Task: estimate the r²SCAN+rVV10 result for Ag(111) on top of SiC(110) [F$\bar{4}$3m].
Answer: shortest distance across 2.26 Å and interface dipole -0.617 eV

Task: estimate the r²SCAN+rVV10 result for Fr$_2$KSbI$_6$ (Fm$\bar{3}$m, #225).
Answer: band centre from the valence band top (filled shells, I 5p) -1.24 eV

Task: estimate the r²SCAN+rVV10 result for intermetallic La$_2$Sn$_3$Bi$_3$ (Pmmm, #47).
Answer: electrons per atom (filled shells, Sn 5p) 2.4, band centre from the Fermi level (filled shells, Sn 5p) -2.61 eV, electrons per atom (filled shells, Bi 6s) 1.7, band centre from the Fermi level (filled shells, Bi 6s) -10.94 eV, electrons per atom (filled shells, Bi 6p) 3.1 and band centre from the Fermi level (filled shells, Bi 6p) -2.69 eV

Q: What does r2SCAN give for CmSiO4 (I41/amd)?
A: The permittivity at 633 nm (ε1) is 0.93 and the permittivity at 633 nm (ε2) is 1.9.

Task: estimate the r2SCAN result for intermetallic TmNiBi (F$\bar{4}$3m, #216) (calculated at 300 K).
Answer: median free path (heat carriers) 41 nm, median speed (heat carriers) 2.1 km/s and median lifetime (heat carriers) 18 ps

Task: estimate the r²SCAN + spin-orbit coupling result for electrons as charge carriers in rubidium zinc hydride Rb$_3$ZnH$_5$ (I4/mcm, #140).
Answer: Seebeck coefficient at 300 K (doping 1e+18 per cm³) -563 μV/K, Seebeck coefficient at 300 K (doping 1e+19 per cm³) -366 μV/K, Seebeck coefficient at 300 K (doping 1e+20 per cm³) -178 μV/K and Seebeck coefficient at 300 K (doping 1e+21 per cm³) -52 μV/K

Q: What does r²SCAN+rVV10 give for the yttrium gallium telluride YGaTe$_2$ (R$\bar{3}$m, #166)?
A: The mean Bader basin volume (Y) is 16.6 Å³, the mean Bader basin volume (Ga) is 22.5 Å³ and the mean Bader basin volume (Te) is 41.7 Å³.

Task: estimate the r2SCAN result for intermetallic ZrPdNiAl (P$\bar{6}$m2, #187).
Answer: formation energy -0.7 eV per atom

Task: estimate the r2SCAN result for the calcium palladium tin germanide Ca$_3$PdSn$_3$Ge$_2$ (P$\bar{6}$2m, #189).
Answer: bulk modulus 60 GPa

Q: What does r2SCAN give for the titanium silicide Ti$_5$Si$_4$ (P4$_1$2$_1$2, #92)?
A: The volume is 15 Å³ per atom.

Task: estimate the r2SCAN result for CaSc3Se4 (Cmmm).
Answer: states at the Fermi level 0.59 per eV per atom

Task: estimate the r2SCAN result for the yttrium niobium boride Y$_2$NbB$_6$ (P6/mmm, #191).
Answer: states at the Fermi level per eV per atom of its element (Y 4d) 0.39, states at the Fermi level per eV per atom of its element (Nb 4d) 0.43 and states at the Fermi level per eV per atom of its element (B 2p) 0.098